Calculated properties

Calculations on ZrSi3C4 (No. 156) with PBE yield a cell volume of 95.37 Å³ and a number of atoms in the cell of 8. Calculations on LaNiAlSb (No. 31) with PBE yield a conventional cell volume of 180.5 Å³ and a number of atoms in the cell of 8. With r2SCAN, we obtain for perovskite-type YRh3B a unit cell volume of 72.80 Å³ and a number of atoms in the cell of 5. Calculations on Ta4FeS8 (No. 216) with PET-OMat-S (machine-learned potential) yield a unit-cell volume of 1008 Å³ and a number of formula units Z of 4. Calculations on Fe7Pt8Ni (No. 65) with PBEsol yield a unit-cell volume (Z = 2) of 426.6 Å³. Calculations on RbK2GdV2O8 (No. 164) with r2SCAN yield a unit cell volume (14 atoms) of 237.0 Å³. Calculations on NaSnAs (P63mc) with r2SCAN yield a unit cell volume (Z = 2) of 181.1 Å³. Calculations on As2SSe2 (R-3m) with PET-OMat-S+D3(BJ) (machine-learned potential) yield a unit-cell volume (hexagonal axes) of 326.2 Å³ and a number of formula units Z of 3.